MACE-MPA-0 (machine-learned potential) gives $\mathrm{B_{C}}$ (site 1 of 4) in Si$_7$C$_4$Ge$_3$ [P1] (1 in 8) an energy of substitution of 0.05 eV.

r²SCAN shifted to the HSE06 gap predicts that Bi3O4Cl [P4/mmm] has a calculated blueshift of the absorption onset from the bandgap of 1.20 eV, a threshold energy for direct absorption of 10 per micrometer of 4.17 eV, a direct absorption coefficient at 589 nm of 0.00 per μm and a theoretical maximum power conversion efficiency of a 0.5 μm thick solar cell from direct absorption of 3.0 %.

DFT (r2SCAN) gives Li3AuS2 [Ibam] (at 300 K) an intragranular κ$_{lat}$ along the a axis (grain size 100 nm) of 2.0 W m⁻¹ K⁻¹, a lattice contribution to the thermal conductivity along b within one grain of size 100 nm of 1.7 W m⁻¹ K⁻¹ and a κ$_L$ ∥ c (within one 100 nm grain) of 2.4 W m⁻¹ K⁻¹.

r²SCAN+U predicts that NaFeO2 [P41212] has a phonon cut-off frequency ν$_{max}$ of 745 cm⁻¹, a centroid of the phonon DOS of 324 cm⁻¹, a Debye temperature from the first moment of the phonon density of states of 622 K, a largest frequency gap in the phonon band structure of 109 cm⁻¹, a zero-point vibrational energy of 60.3 meV per atom and a c$_V$(298 K) of 0.716 kJ/(kg K).